1. MnTiF6 in Fm-3m: PBEsol+DMFT largest lasting moment of a d shell in the paramagnet 4.906 μB, largest instantaneous moment of a d shell 4.915 μB
2. MnMoIr6 in P-6m2, 1 + 1 superlattice: PBEsol+DMFT largest lasting moment of a d shell in the paramagnet 2.486 μB, largest instantaneous moment of a d shell 3.050 μB
3. Ti3Fe8Al in P3m1, point defect Mg_Ti (next to 1 Al, 12 Fe and 3 Ti), 1 in every 9 substituted: PBEsol+DMFT largest lasting moment of a d shell in the paramagnet 1.063 μB, largest instantaneous moment of a d shell 2.042 μB
4. Ti2Fe4AlGa in Pmma: PBEsol+DMFT (remark: doubtful: the result may owe much to the strain of another method's geometry) largest lasting moment of a d shell in the paramagnet 0.565 μB, largest instantaneous moment of a d shell 1.825 μB